DFT results

compound & symmetry & theory & unit cell volume (Z = 2) [Å³] & volume per atom [Å³] \\
\hline
IrY$_{2}$Si & Amm2 & r2SCAN & 175.9 & 21.99 \\